First-principles data

LaGeP2 (space group P-1); r²SCAN+rVV10; density: 5.08 g/cm³; energy above competing phases: 82 meV/atom; cohesive energy: 4.73 eV/atom
FeV3 (space group Pm-3n, No. 223); r²SCAN; states at the Fermi level per eV per atom of its element (V 3d): 0.80; states at the Fermi level per eV per atom of its element (Fe 3d): 0.75
NaYS2 (sodium yttrium sulfide) (space group R-3m, No. 166), mobile holes (h⁺); HSE06 + spin-orbit coupling; Seebeck coefficient at 900 K (doping 1e+18 per cm³): 768 μV/K; Seebeck coefficient at 900 K (doping 1e+19 per cm³): 570 μV/K; Seebeck coefficient at 900 K (doping 1e+20 per cm³): 374 μV/K; Seebeck coefficient at 900 K (doping 1e+21 per cm³): 188 μV/K
P42/mnm ZnSb2O6(100) on Fd-3m Ge(100); r²SCAN+rVV10 with HSE06 band edges; valence offset (film less substrate): -2.68 eV; conduction offset (film less substrate): -0.54 eV
Mn3TaN4 (space group P-43m); r²SCAN; bulk modulus: 138 GPa
IrTa3 (space group Pm-3n, No. 223), Ti-for-Ta substitution, on 1 of 24 sublattice sites; PBEsol; density of states within about 0.4 eV of the Fermi level: 0.546 states/eV per atom
Mn2FeAs2 (space group Ibam); r²SCAN; field gradient Vzz (Mn): 2.13 ×10²¹ V/m²; field gradient's asymmetry (Mn): 0.01; quadrupole coupling size (Mn): 17.0 MHz; highest NQR line (Mn): 5.11 MHz; field gradient Vzz (Fe): -6.07 ×10²¹ V/m²; field gradient's asymmetry (Fe): 0.51
AlNiP (space group F-43m, No. 216); PBEsol; elastic constant C44: 78.64 GPa; Poisson's ratio (Hill average): 0.345; longitudinal speed of sound in a polycrystal: 6.684 km/s; transverse speed of sound in a polycrystal: 3.248 km/s; elastic Debye temperature: 458.3 K
Pd2Mg4Y (space group P42/mnm, No. 136); r²SCAN; resistivity times mean free path along worst axis: 15.1 ×10⁻¹⁶ Ω m²
Ga3YSrO7 (space group Cmm2, No. 35), negative charge carriers (e⁻); HSE06 + spin-orbit coupling; Seebeck coefficient at 300 K (doping 1e+18 per cm³): -374 μV/K; Seebeck coefficient at 300 K (doping 1e+19 per cm³): -186 μV/K; Seebeck coefficient at 300 K (doping 1e+20 per cm³): -55 μV/K
Hf7SrO15 (space group P-1, No. 2); r²SCAN; elastic constant (C45): -2.4 GPa; elastic constant (C46): -7.1 GPa; elastic constant (C56): -5.3 GPa
RhLaSr2O6 (space group P21/c, No. 14); r²SCAN; calculated whole band gap of the insulating spin: 2.78 eV
ZnSb2O6 (zinc antimonate) (space group P42/mnm, No. 136), Si-for-Sb substitution; HSE06; transition level above valence band (0/-1): 1.01 eV; transition level below conduction band (0/-1): 1.76 eV
ZnIrNiTi (space group I-4m2, No. 119); PBEsol + spin-orbit coupling; plasma energy: 4.5 eV; root mean square Fermi speed: 0.52 ×10⁶ m/s; coupling weighted logarithmic mean phonon energy: 18 meV; coupling weighted root mean square phonon energy: 22 meV; lambda times mean square phonon energy: 110 meV²; phonon energy below which half of lambda lies: 19 meV
Ag2NaK3P2 (space group Pm, No. 6); r²SCAN+rVV10; field gradient Vzz (Na): -0.63 ×10²¹ V/m²; field gradient's asymmetry (Na): 0.69; quadrupole coupling size (Na): 1.58 MHz; highest NQR line (Na): 0.850 MHz; field gradient Vzz (Ag): -22.6 ×10²¹ V/m²; field gradient's asymmetry (Ag): 0.25
Cu4Pt3Co (space group P-1, No. 2); PBEsol+DMFT; largest lasting moment of a d shell in the paramagnet: 1.543 μB; largest instantaneous moment of a d shell: 1.843 μB; mass enhancement of the quasiparticles: 3.494
cubic LaSn3(111) contact on rhombohedral RbLaO2(0001); r²SCAN+rVV10 with HSE06 band edges (remark: this method failed a lab check: a barrier's change between two metals on one substrate); electron barrier: 4.03 eV; hole barrier: 0.71 eV
AlFeSc (space group Imma, No. 74); r²SCAN; colour CIELAB (L*): 78; colour CIELAB (a*): 0.00; colour CIELAB (b*): 5; colour CIELAB (C*): 5
LaNiBi (space group F-43m), +3.6% shear strain between [001] and [110]; PBEsol; lowest optical phonon at the zone centre (negative if imaginary): 108.8 cm⁻¹
SmTl2RbBr6 (space group R3, No. 146); r²SCAN+rVV10 shifted to the HSE06 gap; refractive index at long wavelengths: 1.88; electronic permittivity: 3.53; refractive index at 589 nm: 1.94; birefringence at long wavelengths: 0.035; birefringence at 589 nm: 0.041; Abbe number: 22
Ru4CrTi3 (space group P4/mmm, No. 123), (1 1 0)-oriented surface, 4.3 Å slab; PBEsol; density of states within about 0.2 eV of the Fermi level: 0.918 states/eV per atom; spin polarisation near the Fermi level: 24.86 %; largest spin moment on one atom: 1.560 μB
SnBa2GeO6 (space group Fm-3m, No. 225); r²SCAN; energy of formation: -2.40 eV per atom
C16H8F4N2S2 (space group P21/c, No. 14), O-for-F substitution, 4e site (0.17, 0.05, 0.11), in equilibrium with the decomposition products of the host; r²SCAN+rVV10 with HSE06 band edges; formation energy with Fermi level in mid gap: 0.73 eV
GaZn3Sr (space group I-4m2, No. 119); r²SCAN; density: 5.85 g/cm³; energy above competing phases: 37 meV/atom; cohesive energy: 2.13 eV/atom; states at Fermi level: 0.41 per eV per atom
monoclinic Sn5Cu6, dilute limit of Ni doping; r²SCAN (remark: it replaces Cu; with a chemical potential of 0.0 eV for the replaced atom); heat of solution from its element: -0.62 eV
TiKHF6 (space group P1, No. 1); r²SCAN; quadrupole coupling size (Ti): 31.1 MHz; highest NQR line (Ti): 6.27 MHz; field gradient Vzz (H): 1.25 ×10²¹ V/m²; field gradient's asymmetry (H): 0.07; quadrupole coupling size (H): 0.087 MHz; highest NQR line (H): 0.066 MHz
NbHf5N6 (space group C2/m, No. 12); r²SCAN; states at Fermi level with spin-orbit coupling: 0.26 per eV per atom; cohesive energy with spin-orbit coupling: 7.21 eV/atom
amorphous Si54N46 at 2.725 g/cm³; r²SCAN+rVV10 (remark: a learned potential made the glass); harmonic heat capacity (500 K): 0.934 J/(g K); harmonic heat capacity (600 K): 0.991 J/(g K)
C14H13N5O5S (space group P-1, No. 2); r²SCAN+rVV10; energy above hull: 210 meV/atom; cohesive energy: 5.02 eV/atom; density: 1.68 g/cm³
Ga5N4As (space group R3m); PET-MAD-S 1.6 (machine-learned potential); shear modulus (Hill average): 71.92 GPa; Young's modulus (Hill average): 185.4 GPa; elastic constant C11: 245.1 GPa; elastic constant C12: 101.0 GPa; elastic constant C13: 80.50 GPa; elastic constant C33: 304.9 GPa
V2ZnO4 (space group I41/a, No. 88), temperature: 300 K; r²SCAN+U; lattice thermal conductivity: 27 W/(m K); isotopically pure lattice thermal conductivity: 27 W/(m K); lattice thermal conductivity in 100 nm grains: 11 W/(m K); lattice thermal diffusivity: 9.2 mm²/s; isochoric heat capacity: 2.93 MJ/(m³ K); heat capacity weighted anharmonic linewidth percent of frequency: 0.89
langasite-type Fe3Sr3SbSi2O14; r²SCAN+U; mean phonon frequency (Sr): 126 cm-1; mean phonon frequency (Fe): 271 cm-1; mean phonon frequency (Sb): 235 cm-1; mean phonon frequency (Si): 578 cm-1; mean phonon frequency (O): 454 cm-1